DFT results

Crystal  Functional  Remark  Gate dielectric density [g/cm^3]  ion-clamped dielectric constant of the insulator
Si₀.₈Zn₀.₂O₁.₈ in contact with 4H-SiC  r2SCAN meta-GGA  a learned potential made the glass  2.580  2.263